Computed values

Within r2SCAN meta-GGA, Ta2NbCN2 (P3m1) is found to have a cell volume V (6 atoms) of 66.05 Å³ and a volume per atom of 11.01 Å³.
Within DFT (PBEsol), HfTa2C3 (P-3m1) is found to have a volume of the unit cell of 67.92 Å³ and a number of atoms in the cell of 6.
Within SevenNet-l3i5 (machine-learned potential), Ge3Si3N8 (Pm) is found to have a cell volume V of 162.6 Å³ and a number of atoms in the cell of 14.
Within HSE06 hybrid DFT, ThCr2Si2-type LaCo2Si2 (I4/mmm) is found to have a cell volume V of 157.5 Å³, a number of atoms in the cell of 10 and a volume per atom of 15.75 Å³.